NiPdNa2H6 (P-3m1) by OFR2 → volume of the unit cell (Z = 1) 102.8 Å³
fcc ruthenium metal by PET-OMat-S (machine-learned potential) → volume of the unit cell 55.30 Å³, number of atoms in the cell 4, volume per atom 13.82 Å³
RuMg2H6 (Fm-3m) by optB88-vdW → volume of the unit cell 292.7 Å³, number of formula units Z 4
Pt5NaGe2 (Immm) by r2SCAN → volume of the unit cell (16 atoms) 273.0 Å³, volume per atom 17.06 Å³
HfMgCu2S4 (P-3m1) by MACE-MPA-0 (machine-learned potential) → volume of the unit cell (8 atoms) 167.7 Å³
PuKCs2I6 (Fm-3m) by r²SCAN+rVV10 → volume of the unit cell 2022 Å³, number of formula units Z 4
WMo3S3Se5 (P3m1) by PBE+D3(BJ) → volume of the unit cell 225.8 Å³, number of formula units Z 1, volume per atom 18.82 Å³
VZn2N3 (Cmc21) by r2SCAN → volume of the unit cell 275.0 Å³, number of atoms in the cell 24, volume per atom 11.46 Å³
Ti2Sc2O7 (C2/m) by r2SCAN → volume of the unit cell 287.8 Å³, number of formula units Z 2
BaSr2Nb3O9 (P4/mmm) by MACE-MPA-0 (machine-learned potential) → volume of the unit cell (Z = 1) 207.1 Å³
praseodymium(III) hydride (PrH3) (Pnnm) by PBEsol → volume of the unit cell 404.0 Å³, number of formula units Z 10
HfPtSi (Imm2) by r2SCAN → volume of the unit cell 197.4 Å³, number of formula units Z 4